First-principles data

When H2Te2S4 (P1) is calculated with r2SCAN+rVV10 shifted to the HSE06 gap, the computed absorption onset energy minus bandgap is 0.23 eV, the threshold energy for direct absorption of 10 per micrometer is 2.45 eV, the direct absorption coefficient at 589 nm is 0.00 per μm and the ideal solar cell efficiency for a 0.5 μm thick absorber with direct absorption only is 16.2 %.

We ran r2SCAN shifted to the HSE06 gap + spin-orbit coupling on SrPb4S5 (Immm) and found that its computed absorption onset energy minus bandgap is 0.09 eV, its threshold energy for direct absorption of 10 per micrometer is 1.82 eV, its direct absorption coefficient at 589 nm is 22 per μm and its ideal solar cell efficiency for a 0.5 μm thick absorber with direct absorption only is 26.5 %.

When HgLi2Rb3F9 (P-3m1) is calculated with r2SCAN shifted to the HSE06 gap, the computed absorption onset energy minus bandgap is 0.12 eV, the threshold energy for direct absorption of 10 per micrometer is 1.82 eV, the direct absorption coefficient at 589 nm is 22 per μm and the ideal solar cell efficiency for a 0.5 μm thick absorber with direct absorption only is 27.5 %.

When Pu2AcK3O9 (P3m1) is calculated with r2SCAN shifted to the HSE06 gap, the computed absorption onset energy minus bandgap is 0.45 eV, the threshold energy for direct absorption of 10 per micrometer is 2.94 eV, the direct absorption coefficient at 589 nm is 0.00 per μm and the ideal solar cell efficiency for a 0.5 μm thick absorber with direct absorption only is 4.4 %.

When Ag3YTe3 (R-3) is calculated with r2SCAN+rVV10 shifted to the HSE06 gap, the computed absorption onset energy minus bandgap is 0.23 eV, the direct absorption coefficient at 589 nm is 9.9 per μm and the ideal solar cell efficiency for a 0.5 μm thick absorber with direct absorption only is 21.9 %.

When Tl4Ta2Se11 (P-1) is calculated with r2SCAN+rVV10 shifted to the HSE06 gap, the computed absorption onset energy minus bandgap is 0.09 eV, the threshold energy for direct absorption of 10 per micrometer is 2.09 eV, the direct absorption coefficient at 589 nm is 11 per μm and the ideal solar cell efficiency for a 0.5 μm thick absorber with direct absorption only is 26.8 %.

When InTl3At4 (I4/mmm) is calculated with r2SCAN+rVV10 shifted to the HSE06 gap, the computed absorption onset energy minus bandgap is 0.25 eV, the threshold energy for direct absorption of 10 per micrometer is 2.62 eV, the direct absorption coefficient at 589 nm is 4.2 per μm and the ideal solar cell efficiency for a 0.5 μm thick absorber with direct absorption only is 26.0 %.

We ran r2SCAN shifted to the HSE06 gap on YDy2SmN4 (P2/m) (remark: 4f levels left out) and found that its computed absorption onset energy minus bandgap is 0.22 eV, its threshold energy for direct absorption of 10 per micrometer is 1.27 eV, its direct absorption coefficient at 589 nm is 21 per μm and its ideal solar cell efficiency for a 0.5 μm thick absorber with direct absorption only is 23.9 %.